{"compound": "Hg5Mg2S7", "space_group": "R3m, #160", "method": "PET-OMAD-S (machine-learned potential)", "cell volume V (hexagonal axes) [Å³]": 1028, "number of atoms in the cell": 42}
{"compound": "SnGe3RuP4", "space_group": "P1, #1", "method": "DFT (PBEsol)", "unit cell volume (Z = 1) [Å³]": 168.9}
{"compound": "Ga4Mn2Sc", "space_group": "I4/mmm, #139", "method": "DFT (PBEsol)", "volume of the conventional unit cell [Å³]": 203.9, "number of atoms in the cell": 14, "volume per atom [Å³]": 14.56}
{"compound": "In3IrSc4", "space_group": "P4/mmm, #123", "method": "r2SCAN+rVV10", "unit cell volume [Å³]": 165.4, "number of atoms in the cell": 8, "volume per atom [Å³]": 20.67}
{"compound": "ordered Sn0.75Ge0.25O", "space_group": "P1, #1", "method": "rev-vdW-DF2", "volume of the unit cell [Å³]": 149.2, "number of atoms in the cell": 8, "volume per atom [Å³]": 18.64}
{"compound": "CsAg3SeS", "space_group": "P3m1", "method": "r2SCAN+rVV10", "volume of the unit cell [Å³]": 180.9, "number of atoms in the cell": 6, "volume per atom [Å³]": 30.15}
{"compound": "ScYN2", "space_group": "P4/mmm, #123", "method": "WC", "volume of the unit cell [Å³]": 51.70, "number of atoms in the cell": 4}
{"compound": "rock-salt lead telluride", "space_group": "Fm-3m, #225", "method": "WC", "volume of the unit cell [Å³]": 269.9, "number of atoms in the cell": 8}
{"compound": "Ga4AgCuAs2S4", "space_group": "C222, #21", "method": "r2SCAN+D4+SOC", "conventional cell volume [Å³]": 496.6, "number of atoms in the cell": 24}
{"compound": "LuCaNaF6", "space_group": "P3, #143", "method": "hybrid DFT (HSE06)", "volume of the unit cell [Å³]": 108.5, "number of formula units Z": 1, "volume per atom [Å³]": 12.06}
{"compound": "BaCaOS", "space_group": "P63mc", "method": "SevenNet-l3i5 (machine-learned potential)", "volume of the conventional unit cell [Å³]": 212.2, "number of atoms in the cell": 8}
{"compound": "GeI3", "space_group": "R-3, #148", "method": "HSE06+D3", "unit cell volume (hexagonal axes) [Å³]": 1118, "number of atoms in the cell": 24}